Simulation summary

With DFT-PBEsol, we obtain for P2O2Se (I4/mmm) a unit cell volume of 122.1 Å³ and a number of atoms in the cell of 10.
Calculations on NbCo4Al (F-43m) with DFT-r2SCAN yield a unit cell volume (Z = 4) of 285.0 Å³.
With SevenNet-l3i5 (machine-learned potential), we obtain for TaNbO5 (I4mm) a unit cell volume (Z = 2) of 272.7 Å³.
Calculations on LaFe2Al (R-3m) with DFT-HSE06 (remark: doubtful) yield a unit cell volume (hexagonal axes, Z = 3) of 251.6 Å³.
Calculations on NiCuTe (F-43m) with DFT-r2SCAN yield a unit cell volume (12 atoms) of 197.7 Å³ and a volume per atom of 16.47 Å³.
With DFT-PBEsol, we obtain for stishovite (SiO2) a unit cell volume (Z = 2) of 46.92 Å³.
With DFT-r2SCAN, we obtain for Ca2TiSe4 (Cm) a unit cell volume of 3609 Å³ and a number of formula units Z of 20.
Calculations on Nb2PdS4 (C2/m) with HISS yield a unit cell volume (Z = 2) of 247.8 Å³.
With PET-MAD (a learned potential that was trained on r²SCAN), at its own relaxed structure and not DFT's, we obtain for B2 ScPt (Pm-3m) a unit cell volume (Z = 1) of 35.30 Å³ and a volume per atom of 17.65 Å³.
With DFT-r2SCAN, we obtain for BaMgAuGa2 (Imm2) a unit cell volume of 236.3 Å³ and a number of formula units Z of 2.
With DFT-HSE06, we obtain for V3W (Fm-3m) a unit cell volume of 219.5 Å³ and a number of formula units Z of 4.
With DFT-PBEsol, we obtain for Al2S2Te (I41md) a unit cell volume (20 atoms) of 496.9 Å³ and a volume per atom of 24.84 Å³.